At the r²SCAN level, La2Pd9Y (space group No. 123) (remark: metallic, and in good metals electrons carry most of the heat) shows a B/G of 2.48, a vl of 4.34 km s⁻¹, a transverse speed of sound of 2.22 km s⁻¹, a mean acoustic wave velocity of 2.49 km s⁻¹, a ΘD of 282 K and a minimum lattice thermal conductivity κ_min of 0.71 W/m-K.

According to r²SCAN, CHfScSn (space group No. 187) (remark: metallic, and in good metals electrons carry most of the heat) has a B/G of 1.44, a vl of 5.33 km s⁻¹, a transverse speed of sound of 3.20 km s⁻¹, a mean acoustic wave velocity of 3.54 km s⁻¹, a ΘD of 404 K and a minimum lattice thermal conductivity κ_min of 0.96 W/m-K.

At the r²SCAN level, C2Hf4SeTe (space group No. 187) (remark: metallic, and in good metals electrons carry most of the heat) shows a B/G of 1.42, a vl of 5.13 km s⁻¹, a transverse speed of sound of 3.09 km s⁻¹, a mean acoustic wave velocity of 3.42 km s⁻¹, a ΘD of 398 K and a minimum lattice thermal conductivity κ_min of 0.96 W/m-K.

According to r2SCAN+rVV10, Bi3La4N2Sr2 (space group No. 139) (remark: metallic, and in good metals electrons carry most of the heat) has a B/G of 1.84, a vl of 3.74 km s⁻¹, a transverse speed of sound of 2.10 km s⁻¹, a mean acoustic wave velocity of 2.34 km s⁻¹, a ΘD of 223 K and a minimum lattice thermal conductivity κ_min of 0.45 W/m-K.

According to r²SCAN, 2H-AgInO2 (space group P63/mmc) has a B/G of 3.98, a vl of 4.87 km s⁻¹, a transverse speed of sound of 2.11 km s⁻¹, a mean acoustic wave velocity of 2.39 km s⁻¹, a ΘD of 290 K and a minimum lattice thermal conductivity κ_min of 0.84 W/m-K.

According to r²SCAN, BaCaIn4Rh2 (space group No. 38) (remark: metallic, and in good metals electrons carry most of the heat) has a B/G of 2.36, a vl of 3.51 km s⁻¹, a transverse speed of sound of 1.83 km s⁻¹, a mean acoustic wave velocity of 2.04 km s⁻¹, a ΘD of 211 K and a minimum lattice thermal conductivity κ_min of 0.48 W/m-K.

At the r²SCAN level, AuCuPt2 (space group No. 12) (remark: metallic, and in good metals electrons carry most of the heat) shows a B/G of 3.73, a vl of 4.01 km s⁻¹, a transverse speed of sound of 1.78 km s⁻¹, a mean acoustic wave velocity of 2.01 km s⁻¹, a ΘD of 243 K and a minimum lattice thermal conductivity κ_min of 0.69 W/m-K.

According to r2SCAN+rVV10, YSc2Te (space group Cmcm) (remark: metallic, and in good metals electrons carry most of the heat) has a B/G of 1.61, a vl of 4.98 km s⁻¹, a transverse speed of sound of 2.90 km s⁻¹, a mean acoustic wave velocity of 3.22 km s⁻¹, a ΘD of 326 K and a minimum lattice thermal conductivity κ_min of 0.70 W/m-K.

At the r²SCAN level, Ni3Sc2Zr (space group No. 65) (remark: metallic, and in good metals electrons carry most of the heat) shows a B/G of 2.69, a vl of 5.41 km s⁻¹, a transverse speed of sound of 2.70 km s⁻¹, a mean acoustic wave velocity of 3.03 km s⁻¹, a ΘD of 358 K and a minimum lattice thermal conductivity κ_min of 0.95 W/m-K.

According to r2SCAN+U, CaNiO8Pt3 (space group No. 166) has a B/G of 1.81, a vl of 4.43 km s⁻¹, a transverse speed of sound of 2.49 km s⁻¹, a mean acoustic wave velocity of 2.78 km s⁻¹, a ΘD of 345 K and a minimum lattice thermal conductivity κ_min of 0.91 W/m-K.

According to r2SCAN+U, BaHo2NiO5 (space group No. 71) has a B/G of 1.89, a vl of 5.55 km s⁻¹, a transverse speed of sound of 3.09 km s⁻¹, a mean acoustic wave velocity of 3.44 km s⁻¹, a ΘD of 431 K and a minimum lattice thermal conductivity κ_min of 1.2 W/m-K.

According to r²SCAN, GeNiZn (space group No. 139) (remark: metallic, and in good metals electrons carry most of the heat) has a B/G of 2.57, a vl of 4.97 km s⁻¹, a transverse speed of sound of 2.52 km s⁻¹, a mean acoustic wave velocity of 2.82 km s⁻¹, a ΘD of 343 K and a minimum lattice thermal conductivity κ_min of 0.93 W/m-K.

At the r²SCAN level, Hf5In (space group No. 65) (remark: metallic, and in good metals electrons carry most of the heat) shows a B/G of 2.26, a vl of 3.65 km s⁻¹, a transverse speed of sound of 1.92 km s⁻¹, a mean acoustic wave velocity of 2.15 km s⁻¹, a ΘD of 229 K and a minimum lattice thermal conductivity κ_min of 0.53 W/m-K.

According to r²SCAN, Hf2Sc2Zr5 (space group No. 12) (remark: metallic, and in good metals electrons carry most of the heat) has a B/G of 2.40, a vl of 4.23 km s⁻¹, a transverse speed of sound of 2.19 km s⁻¹, a mean acoustic wave velocity of 2.45 km s⁻¹, a ΘD of 255 K and a minimum lattice thermal conductivity κ_min of 0.59 W/m-K.

At the r2SCAN+rVV10 level, Cl5Cs2FGe (space group No. 107) shows a B/G of 1.85, a vl of 2.73 km s⁻¹, a transverse speed of sound of 1.53 km s⁻¹, a mean acoustic wave velocity of 1.70 km s⁻¹, a ΘD of 166 K and a minimum lattice thermal conductivity κ_min of 0.35 W/m-K.

At the r2SCAN+rVV10 level, α-zirconium chloronitride shows a B/G of 1.36, a vl of 4.72 km s⁻¹, a transverse speed of sound of 2.88 km s⁻¹, a mean acoustic wave velocity of 3.18 km s⁻¹, a ΘD of 351 K and a minimum lattice thermal conductivity κ_min of 0.80 W/m-K.